Computed values

monoclinic Ca2RhRuO6 (P21/c, No. 14) was studied in r2SCAN, where its magnetization M equals 0.3 Bohr magnetons per atom.
Within r2SCAN, cubic ScCo4In (F-43m, No. 216) is found to have a magnetization M of 1.1 Bohr magnetons per atom.
tetragonal Fe2Pd3Zn (P4/mmm, No. 123) was studied in PBEsol+SOC, where its magnetization M equals 1.1 Bohr magnetons per atom.
monoclinic K3IrCl7 (Cm, No. 8) was studied in r2SCAN+rVV10, where its magnetization M equals 0.0 Bohr magnetons per atom.